Calculated properties

- Ta3K3Si2O13 (space group P-62m, hexagonal): r²SCAN+rVV10 volume of the unit cell (42 atoms) 552.3 Å³
- SrSb2 (space group P21/m): r²SCAN+rVV10 unit cell volume (6 atoms) 191.0 Å³, volume per atom 31.84 Å³
- La2NbO5 (space group I4/m): DFT (r2SCAN) conventional cell volume 499.8 Å³, number of formula units Z 4
- Gd3TlO (space group Pm-3m): r²SCAN+rVV10 cell volume V 111.3 Å³, number of formula units Z 1
- RuMoV (space group P4/nmm, tetragonal): DFT (PBEsol) volume of the unit cell 83.65 Å³, number of formula units Z 2, volume per atom 13.94 Å³
- ZrNa2Br6 (space group Fm-3m, cubic): DFT (PBEsol) unit cell volume 1112 Å³, number of atoms in the cell 36
- PdRu3Ti8 (space group P4/mmm, tetragonal): hybrid DFT (HSE06) unit cell volume (Z = 1) 182.8 Å³
- V3Mn2Ca2NaO12 (space group I41/acd, tetragonal): r²SCAN+U unit-cell volume (Z = 8) 1966 Å³